At the DFT-r2SCAN level, a neutral Sr vacancy in Sr3Al2Ge4 [C2/m] (site 4i at 0.4 0 0.31, Sr-rich) shows a formation energy of 2.41 eV. At the DFT-r2SCAN level, a neutral oxygen vacancy defect (Va_O) (3-fold site) in zirconium vanadium oxide ZrVO4 [P2/c] (vs. pure elements, 24 atoms/cell) shows a formation energy of 4.63 eV. According to MACE-MPA-0 (machine-learned potential), a neutral lead vacancy defect (VPb) (site 1 of 4) in Pb4S3Te [Pm] (vs. pure elements, 32 atoms/cell) (remark: doubtful: it includes the strain energy of another functional's geometry) has a formation energy of 1.15 eV. At the PET-MAD-S 1.6 (machine-learned potential) level, a neutral indium vacancy defect (VIn) in Ti3In intermetallic [Pm-3n] (32-atom supercell, Ti-rich conditions) shows a formation energy of 2.38 eV. According to DFT-HSE06, neutral interstitial oxygen (O_i) in magnesium cadmium zinc selenide MgCd6ZnSe8 [I-4m2] (vs. pure elements, 32 atoms/cell) (remark: doubtful: it includes the strain energy of another functional's geometry) has a formation energy of -0.04 eV. According to DFT-r2SCAN, a neutral gallium vacancy defect (VGa) in titanium molybdenum gallium boride TiMo2Ga2B4 [Immm] (Ga-rich limit) has a formation energy of 0.81 eV. According to r²SCAN+SOC, a neutral copper vacancy defect (VCu) in platinum copper telluride PtCuTe4 [P2/m] (vs. pure elements, 48 atoms/cell) (remark: doubtful: it includes the strain energy of another functional's geometry) has a formation energy of 0.68 eV. According to DFT (LDA), a neutral copper antisite on the cobalt site (CuCo) (site 2 of 2) in Co2NiCu5 intermetallic [Pmm2] (vs. pure elements, 32 atoms/cell) (remark: doubtful: it includes the strain energy of another functional's geometry) has a formation energy of -0.06 eV. At the DFT (LDA) level, a neutral oxygen vacancy defect (Va_O) (site 3 of 3) in vanadium oxide V2O5 [Fdd2] (28-atom supercell, O-rich conditions) (remark: doubtful: it includes the strain energy of another functional's geometry) shows a formation energy of 2.48 eV. According to PET-OMat-S (machine-learned potential), a neutral tellurium vacancy defect (VTe) in magnesium telluride MgTe [P4_2/mnm] (32-atom supercell, Mg-rich conditions) has a formation energy of 1.84 eV. According to DFT-r2SCAN, a neutral manganese vacancy defect (VMn) in lanthanum copper manganese selenide La2CuMnSe5 [Cmc2_1] (Mn-rich limit) has a formation energy of 2.66 eV. At the DFT-r2SCAN level, a neutral oxygen vacancy defect (VO) in lithium uranium oxide Li6UO6 [R-3m] (O-rich limit) shows a formation energy of 5.09 eV.